## TaCo2 [Fd-3m]
DFT (r2SCAN) results
remark: doubtful
volume of the conventional unit cell: 308.1 Å³
number of formula units Z: 8

## SrMg4ZnIn2 [R-3m]
DFT (r2SCAN) results
cell volume (hexagonal axes, Z = 3): 587.5 Å³

## Ca3WInAs5 [Cm]
DFT (r2SCAN) results
unit cell volume: 3995 Å³
number of atoms in the cell: 160

## Mg2PbSiPAs3 [P1]
r2SCAN+rVV10 results
cell volume V: 202.4 Å³
number of atoms in the cell: 8

## Ba3Bi2O6 [I4/mmm]
DFT-PBEsol results
cell volume (22 atoms): 419.7 Å³

## Sc4InAl [P-6m2]
DFT (r2SCAN) results
volume of the conventional unit cell: 133.0 Å³
number of formula units Z: 1

## Hf5Sn2C4 [P-3m1]
DFT (r2SCAN) results
volume of the conventional unit cell (11 atoms): 179.4 Å³
volume per atom: 16.31 Å³

## Ta3Si [I-4]
hybrid DFT (HSE06) results
unit-cell volume (32 atoms): 538.0 Å³

## LaPd2GeSb [P4/nmm]
DFT-PBEsol results
unit-cell volume: 204.9 Å³
number of formula units Z: 2
volume per atom: 20.49 Å³

## YInS2 [R-3m]
optB88-vdW results
unit-cell volume (hexagonal axes): 308.8 Å³
number of formula units Z: 3

## Li3Mn2(PO4)3 [P21/c]
r2SCAN+U results
volume of the conventional unit cell (80 atoms): 884.0 Å³

## TaPt [Pmma]
DFT (r2SCAN) results
unit cell volume: 64.74 Å³
number of atoms in the cell: 4

## Y2O2(CN2) [P63/mmc]
DFT (r2SCAN) results
unit cell volume: 194.7 Å³
number of atoms in the cell: 14

## Mn3Ga9Ge [P63/mmc]
DFT (r2SCAN) results
volume of the conventional unit cell (26 atoms): 407.9 Å³
volume per atom: 15.69 Å³

## LaRuH6 [P2/c]
DFT (r2SCAN) results
cell volume: 149.0 Å³
number of formula units Z: 2

## ZrW2N4 [P-31m]
r2SCAN+rVV10 results
cell volume (Z = 3): 237.7 Å³

## AgZnAlO3 [Cm]
DFT (r2SCAN) results
volume of the unit cell (48 atoms): 549.6 Å³
volume per atom: 11.45 Å³

## In4NAs2Sb [Cm]
DFT-PBEsol results
unit cell volume (Z = 2): 418.7 Å³

## NiAs-type TiS
MACE-MPA-0 (machine-learned potential) results
unit-cell volume: 59.36 Å³
number of atoms in the cell: 4

## TiWOs [I4mm]
DFT (r2SCAN) results
unit cell volume (6 atoms): 90.78 Å³

## wurtzite InP [P63mc]
PET-OMat-S (machine-learned potential) results
conventional cell volume: 105.8 Å³
number of formula units Z: 2

## LiCdIrH6 [F-43m]
DFT (r2SCAN) results
unit cell volume (Z = 4): 312.6 Å³

## LaLuMn2Al6 [Fm-3m]
mBEEF results
unit cell volume: 734.2 Å³
number of atoms in the cell: 40

## Ti3TaAl2N2 [P3m1]
DFT (r2SCAN) results
cell volume V: 105.9 Å³
number of atoms in the cell: 8
volume per atom: 13.24 Å³